First-principles data

| formula | space group | method | result |
|---|---|---|---|
| YTaN2 | R-3m | optB88-vdW | cell volume (hexagonal axes) 147.1 Å³; number of atoms in the cell 12 |
| Li2Sr3Zn2P4 | P-3m1 | r²SCAN | unit-cell volume (11 atoms) 235.2 Å³ |
| LiCrGe2O6 | C2/c | GGA-PBEsol | unit-cell volume (Z = 4) 441.4 Å³ |
| W6AlSiC4 | P-6m2 | r²SCAN | unit cell volume (Z = 1) 146.3 Å³ |
| BaCaTi2O6 | R3m | r²SCAN | cell volume (hexagonal axes) 369.8 Å³; number of formula units Z 3 |
| BiAs3Se3O4 | Amm2 | SevenNet-l3i5 (machine-learned potential) | volume of the conventional unit cell (Z = 2) 377.2 Å³; volume per atom 17.15 Å³ |
| Au2Hg3 | P4_132 | r²SCAN | cell volume 417.8 Å³; number of formula units Z 4 |
| Ga5H9 | I4mm | PET-MAD-S 1.6+D3(BJ) (machine-learned potential) | unit-cell volume 482.3 Å³; number of formula units Z 2 |
| TmZn2 | Imma | r²SCAN | unit-cell volume (12 atoms) 225.8 Å³ |
| AgPbI3 | Cmcm | MACE-MPA-0 (machine-learned potential) | conventional cell volume (20 atoms) 751.1 Å³; volume per atom 37.55 Å³ |
| PtAg | Pmmn | r2SCAN+SOC | cell volume (4 atoms) 64.75 Å³; volume per atom 16.19 Å³ |
| RbFeCl3 | C2/c | r2SCAN+U | cell volume V (20 atoms) 526.2 Å³; volume per atom 26.31 Å³ |
| La2Rh | Pnnm | r2SCAN+SOC | conventional cell volume (6 atoms) 197.6 Å³ |
| BiScAl2O6 | I-42m | GGA-PBEsol | cell volume 200.2 Å³; number of formula units Z 2 |
| YCuW2O8 | P2/c | r2SCAN0 | volume of the conventional unit cell 291.8 Å³; number of atoms in the cell 24 |
| SrCaLa14 | P4/mmm | r²SCAN | volume of the unit cell (16 atoms) 639.5 Å³; volume per atom 39.97 Å³ |
| PbSbO2Cl | Cmcm | r2SCAN+rVV10 | unit cell volume 372.2 Å³; number of atoms in the cell 20 |
| Sc4InN5 | R-3m | DFT-LDA | unit-cell volume (hexagonal axes) 335.7 Å³; number of formula units Z 3 |
| Mo3Ru4Co | Cmm2 | vdW-DF | unit cell volume (Z = 2) 235.8 Å³ |
| BeGeP2 | Fdd2 | GGA-PBEsol | unit cell volume 552.2 Å³; number of atoms in the cell 32 |
| La2Zn4InSi3 | P-4m2 | r²SCAN | volume of the conventional unit cell 196.7 Å³; number of formula units Z 1; volume per atom 19.67 Å³ |
| Zn2SeTe | P3m1 | PBE+D3+U | unit-cell volume (4 atoms) 100.8 Å³ |
| rock-salt VN | Fm-3m | GGA-PBE | unit cell volume (8 atoms) 70.18 Å³; volume per atom 8.773 Å³ |
| Ta2NbMoC2 | P3m1 | r²SCAN | volume of the conventional unit cell 81.33 Å³; number of atoms in the cell 6 |
| VIr2 | C2/m | PET-OMAD-S (machine-learned potential) | unit-cell volume 162.8 Å³; number of atoms in the cell 12; volume per atom 13.57 Å³ |
| Nb8Mo | I4/mmm | GGA-PBEsol | cell volume V (18 atoms) 309.9 Å³ |
| LaGaO3 | P4/mbm | r²SCAN | unit-cell volume 117.5 Å³; number of atoms in the cell 10 |
| CoNiSi4 | P4/mmm | r²SCAN | unit cell volume 75.90 Å³; number of formula units Z 1; volume per atom 12.65 Å³ |
| Ba3UHf2O9 | P-3m1 | r2SCAN+U | volume of the conventional unit cell 233.8 Å³; number of formula units Z 1 |
| Pd5SnBi | P4/mmm | r²SCAN | cell volume (Z = 1) 125.9 Å³ |
| Rb2ZrF6 | P-3m1 | r²SCAN | conventional cell volume 155.0 Å³; number of formula units Z 1; volume per atom 17.22 Å³ |
| GaGe | F-43m | GGA-PBEsol | cell volume (Z = 4) 184.8 Å³ |